Cs$_{2}$NbTe$_{3}$ (C2/m, No. 12) | DFT (PBE) | volume of the unit cell (Z = 4): 1059 Å³ | volume per atom: 44.12 Å³
YMn₂Al₃ (P6/mmm, No. 191) | PET-OMat-S (machine-learned potential) | volume of the unit cell: 311.5 Å³ | number of atoms in the cell: 18
Ti8CN (Fm-3m) | BLYP | volume of the unit cell (40 atoms): 608.6 Å³
Nb$_{5}$Cd (Cmmm, No. 65) | r²SCAN+SOC | volume of the unit cell: 219.2 Å³ | number of formula units Z: 2
Ta$_{4}$Nb$_{3}$ (P6/mmm, No. 191) | DFT (PBEsol) | volume of the unit cell (Z = 1): 126.3 Å³
InNHF (P2$_{1}$, No. 4) | HSE06+D3 | volume of the unit cell (40 atoms): 438.8 Å³ | volume per atom: 10.97 Å³
LiI (Fm-3m) | SevenNet-0 (machine-learned potential) | volume of the unit cell: 218.7 Å³ | number of formula units Z: 4
B2 TiNi (Pm$\bar{3}$m, No. 221) | MACE-MPA-0 (machine-learned potential) | volume of the unit cell: 27.45 Å³ | number of atoms in the cell: 2
Cd6Hg2Se5Te3 (P3m1) | Stillinger-Weber (force field) | volume of the unit cell: 479.8 Å³ | number of formula units Z: 1
GaAlAs$_{2}$ (C2/m, No. 12) | PET-OMat-S+D3(BJ) (machine-learned potential) | volume of the unit cell: 375.2 Å³ | number of formula units Z: 4 | volume per atom: 23.45 Å³
In$_{4}$PAsBi$_{2}$ (Amm2, No. 38) | DFT (r2SCAN) | volume of the unit cell: 518.9 Å³ | number of atoms in the cell: 16 | volume per atom: 32.43 Å³
Na$_{4}$Mg$_{3}$Sb$_{2}$O$_{10}$ (P1, No. 1) | DFT (r2SCAN) | volume of the unit cell: 223.8 Å³ | number of atoms in the cell: 19
Ca$_{3}$Pt$_{2}$Cu (Pnma, No. 62) | DFT (r2SCAN) | volume of the unit cell: 549.8 Å³ | number of atoms in the cell: 24
Li$_{3}$HF$_{2}$ (Immm, No. 71) | DFT (PBEsol) | volume of the unit cell: 96.37 Å³ | number of formula units Z: 2 | volume per atom: 8.031 Å³
Au$_{7}$Cu$_{2}$ (P$\bar{3}$1m, No. 162) | DFT (PBEsol) | volume of the unit cell (Z = 1): 143.3 Å³
Cu$_{2}$MnGeTe$_{4}$ (Fmm2, No. 42) | DFT (PBEsol) | volume of the unit cell: 856.0 Å³ | number of formula units Z: 4 | volume per atom: 26.75 Å³